Computed values

MgLa2N2 [Fmmm] was studied in PET-OMAD-S (machine-learned potential), where its cell volume V (20 atoms) equals 386.7 Å³.